DFT results

BN$_{0.964}$As$_{0.036}$ (space group #194), randomly mixed alloy / r2SCAN+rVV10 (remark: The cell didn't keep the structure that is given, since its atoms moved up to 1.1 Å from their sites and the atoms of one kind of site moved 0.17 Å together, so its values are those of a distorted form) / formation energy per atom -1.30 eV per atom
triclinic Li$_{7}$CuTe$_{2}$O$_{10}$ (space group #2) / DFT-r2SCAN / mass per unit volume 4.50 g/cc / E$_{compound}$ − E$_{competing}$ phases 50 meV atom⁻¹ / cohesive energy per atom 4.12 eV per atom